Simulation summary

crystal & space group & theory & result \\
\hline
Li2CeAs2 & P-3m1 & r2SCAN & volume of the unit cell 107.7 Å³; number of atoms in the cell 5; volume per atom 21.54 Å³ \\
Th3ZrN4I4 & #107 & rev-vdW-DF2 & volume of the unit cell (24 atoms) 602.6 Å³; volume per atom 25.11 Å³ \\
AlB4NP4 & #160 & SCAN+rVV10 & volume of the unit cell (hexagonal axes, Z = 3) 355.5 Å³ \\
CrVO4-type InVO4 & - & HSE06 & volume of the unit cell 326.9 Å³; number of atoms in the cell 24 \\
Zn3SSeTe & P3m1 & PBEsol & volume of the unit cell 138.2 Å³; number of atoms in the cell 6 \\
lanthanum sodium sulfide LaNaS2 & #160 & HSE06 & volume of the unit cell (hexagonal axes) 317.3 Å³; number of atoms in the cell 12; volume per atom 26.44 Å³ \\
RbNaHgSnTe4 & #5 & r2SCAN & volume of the unit cell 622.7 Å³; number of atoms in the cell 16; volume per atom 38.92 Å³ \\
Hf6TaB7 & C2/m & PBE & volume of the unit cell (28 atoms) 386.3 Å³ \\
MgMoAu2 & P4/mmm & LDA & volume of the unit cell 63.66 Å³; number of atoms in the cell 4 \\
intermetallic Mn3Fe5 & #155 & r2SCAN & volume of the unit cell (hexagonal axes, 24 atoms) 317.0 Å³ \\
lead tin oxide Pb3SnO6 & #148 & MACE-MPA-0+D3(BJ) (machine-learned potential) & volume of the unit cell (hexagonal axes) 440.5 Å³; number of formula units Z 3 \\
LaNi2NO5 & P-1 & r2SCAN+U & volume of the unit cell (72 atoms) 882.7 Å³; volume per atom 12.26 Å³ \\
tungsten rhenium cobalt boride WReCo2B2 & #31 & r2SCAN & volume of the unit cell 119.0 Å³; number of atoms in the cell 12 \\
gold copper indium telluride AuCuIn2Te4 & #82 & HISS+SOC & volume of the unit cell (Z = 2) 501.7 Å³; volume per atom 31.36 Å³ \\
Ba2GeSiN4 & #36 & r2SCAN & volume of the unit cell 508.5 Å³; number of formula units Z 4; volume per atom 15.89 Å³ \\
sodium palladium selenide Na2Pd3Se4 & #69 & PBE0 & volume of the unit cell 836.8 Å³; number of atoms in the cell 36; volume per atom 23.25 Å³ \\
intermetallic TaVMoGa4 & #119 & PET-OMAD-S (machine-learned potential) & volume of the unit cell (14 atoms) 207.9 Å³ \\
CGe2Pb2Si3 & C2 & PBEsol & volume of the unit cell (Z = 2) 347.3 Å³; volume per atom 21.71 Å³ \\
HfTiSiGeO8 & #119 & WC & volume of the unit cell 255.7 Å³; number of atoms in the cell 24; volume per atom 10.66 Å³ \\
γ-VH2 & #225 & r2SCAN & volume of the unit cell 73.60 Å³; number of formula units Z 4 \\
delafossite AgAlO2 & #166 & PBE & volume of the unit cell (hexagonal axes, 12 atoms) 129.8 Å³ \\
Au & Fm-3m & PBE & volume of the unit cell 71.56 Å³; number of atoms in the cell 4 \\
intermetallic Zr2TiAl & #225 & r2SCAN & volume of the unit cell (Z = 4) 322.1 Å³ \\
InAl2AsP2 & P3m1 & MS1 & volume of the unit cell 139.2 Å³; number of formula units Z 1 \\
vanadium nitride VN & #186 & PET-OMat-S (machine-learned potential) & volume of the unit cell (Z = 2) 43.78 Å³ \\
intermetallic TiTaNbCo9 & #99 & SevenNet-0 (machine-learned potential) & volume of the unit cell 143.3 Å³; number of atoms in the cell 12; volume per atom 11.94 Å³ \\
GdDyCCl2 & #156 & r2SCAN+rVV10 & volume of the unit cell (Z = 1) 109.9 Å³; volume per atom 21.98 Å³ \\
Na4SiSe4 & Pnma & r2SCANh & volume of the unit cell (36 atoms) 936.0 Å³ \\
gadolinium zinc oxide Gd2Zn2O5 & #6 & r2SCAN & volume of the unit cell (72 atoms) 967.0 Å³ \\
GeBrCl & Pnma & r2SCAN+rVV10 & volume of the unit cell 352.8 Å³; number of formula units Z 4 \\
Cs4NaGeWO3F9 & #160 & r2SCAN & volume of the unit cell (hexagonal axes) 1028 Å³; number of formula units Z 3 \\
barium strontium zinc oxide BaSrZn4O6 & #12 & r2SCAN & volume of the unit cell 308.1 Å³; number of atoms in the cell 24 \\